DFT results

Formula, Space group, Functional, Result
GaIn2YN4, P-42m, TM, volume of the conventional unit cell 120.6 Å³; number of formula units Z 1
geikielite (MgTiO3), R-3, r2SCAN+D3(BJ), unit cell volume (hexagonal axes) 303.6 Å³; number of atoms in the cell 30; volume per atom 10.12 Å³